Calculated properties

Task: estimate the HSE06+D3(BJ) result for orthorhombic ZnBiCl (No. 63).
Answer: volume of the conventional unit cell (Z = 4) 327.0 Å³

Task: estimate the HSE06 result for Ag2ZnSiSe2S2 (C2).
Answer: volume of the conventional unit cell (16 atoms) 361.9 Å³ and volume per atom 22.62 Å³

Q: What does SCAN give for Rh2Cu (I4/mmm)?
A: The volume of the conventional unit cell (6 atoms) is 77.61 Å³.

Task: estimate the PBEsol result for Rb2MgCdF6 (Fm-3m).
Answer: volume of the conventional unit cell 603.6 Å³, number of formula units Z 4 and volume per atom 15.09 Å³

Q: What does PBE give for Hf3ZrC2N2 (C2/m)?
A: The volume of the conventional unit cell is 195.9 Å³ and the number of formula units Z is 2.

Task: estimate the BEEF-vdW result for rhombohedral BaSr2Ca3As6 (No. 155).
Answer: volume of the conventional unit cell (hexagonal axes, Z = 3) 1101 Å³ and volume per atom 30.59 Å³

Q: What does r²SCAN+D3 give for hexagonal perovskite Ba5Ta4O15?
A: The volume of the conventional unit cell (Z = 1) is 341.8 Å³.

Q: What does r2SCAN give for FeSi-type RuSi (P213)?
A: The volume of the conventional unit cell is 104.4 Å³ and the number of atoms in the cell is 8.

Task: estimate the SCAN result for cubic TiIrCdAl (No. 216).
Answer: volume of the conventional unit cell 246.7 Å³ and number of atoms in the cell 16

Task: estimate the r²SCAN+rVV10 result for rhombohedral InAlP2 (No. 160).
Answer: volume of the conventional unit cell (hexagonal axes) 549.0 Å³ and number of formula units Z 6

Q: What does HISS give for tetragonal sodium metaaluminate (NaAlO2) (No. 122)?
A: The volume of the conventional unit cell (Z = 4) is 193.0 Å³.

Task: estimate the rVV10 result for bowieite (rhodium sesquisulfide).
Answer: volume of the conventional unit cell 329.4 Å³ and number of formula units Z 4

Q: What does rev-vdW-DF2 give for WC (P63mc)?
A: The volume of the conventional unit cell (4 atoms) is 49.98 Å³.

Q: What does SevenNet-0 (machine-learned potential) give for trigonal TiAl2 (No. 164)?
A: The volume of the conventional unit cell is 48.89 Å³ and the number of atoms in the cell is 3.

Q: What does MACE-MPA-0 (machine-learned potential) give for trigonal Fe5Si (No. 164)?
A: The volume of the conventional unit cell is 68.68 Å³ and the number of formula units Z is 1.

Task: estimate the rev-vdW-DF2 result for tetragonal MgCdSnO3 (No. 99).
Answer: volume of the conventional unit cell (12 atoms) 193.9 Å³